Computed values

r2SCAN+U+rVV10 run on CdI2-type vanadium(II) chloride (remark: in its own antiferromagnetic order) finished: total magnetic moment = 0.00 μB/formula unit
r2SCAN run on orthorhombic Mn4BeAlB4 (#51) finished: magnetic moment = 0.00 μB per formula unit
HSE06+D3 run on alpha-molybdenum trichloride finished: total magnetic moment = 0.00 μB per formula unit
r2SCAN run on Sc4Ti2Cu8Be12Zn3 (I4/mmm) finished: total spin moment = 0.00 μB/formula unit
r2SCAN+U+rVV10 run on monoclinic KTiCl4 (#15) finished: total magnetic moment = 1.00 μB per formula unit
PBE run on α2-Au3Zn finished: total spin moment = 0.00 μB per formula unit
r2SCAN+rVV10 run on FeS (C2) finished: magnetic moment per formula unit = 0.00 μB
HSE06 run on hexagonal NaVI3 (#194) (remark: not the ground state) finished: total magnetic moment = 3.0 μB per formula unit